Computed values

* tetragonal Sn₅Fe in I4/mcm: r²SCAN elastic constant C13 48.30 GPa, elastic constant C33 96.14 GPa, elastic constant C44 11.83 GPa, largest spin moment on one atom 2.901 μB, Poisson's ratio (Hill average) 0.371, longitudinal speed of sound in a polycrystal 3.266 km/s
* tetragonal CdPd₂Pt in P4/mmm: GGA-PBEsol elastic constant C13 175.2 GPa, elastic constant C33 217.7 GPa, elastic constant C44 82.14 GPa, Poisson's ratio (Hill average) 0.382, longitudinal speed of sound in a polycrystal 4.247 km/s, transverse speed of sound in a polycrystal 1.857 km/s
* PtPdAgAl in P4mm: GGA-PBEsol elastic constant C13 145.6 GPa, elastic constant C33 215.4 GPa, elastic constant C44 78.64 GPa, Drude plasma energy (mean over directions) 6.847 eV, Drude plasma energy (in the basal plane) 6.350 eV, Drude plasma energy (along c) 7.746 eV
* trigonal WAl₂O₆ in P3̄1m: GGA-PBEsol elastic constant C13 169.5 GPa, elastic constant C33 429.9 GPa, elastic constant C44 219.1 GPa, Poisson's ratio (Hill average) 0.226, longitudinal speed of sound in a polycrystal 8.607 km/s, transverse speed of sound in a polycrystal 5.119 km/s
* YVN2 in R-3m: HSE06 elastic constant C13 118.7 GPa, elastic constant C33 488.4 GPa, elastic constant C44 175.5 GPa, Poisson's ratio (Hill average) 0.217, longitudinal speed of sound in a polycrystal 8.119 km/s, transverse speed of sound in a polycrystal 4.880 km/s
* rhombohedral PbTlTeBr in R3m: GGA-PBEsol elastic constant C13 22.47 GPa, elastic constant C33 41.70 GPa, elastic constant C44 14.60 GPa, Poisson's ratio (Hill average) 0.332, longitudinal speed of sound in a polycrystal 2.385 km/s, transverse speed of sound in a polycrystal 1.197 km/s